the bands' velocities (r²SCAN, with PBEsol's spin-orbit correction) gives trigonal Lu3BiSb2 in P-3m1, No. 164 (spin-orbit: if heavy) a r2SCAN plasma frequency of 2.28 eV.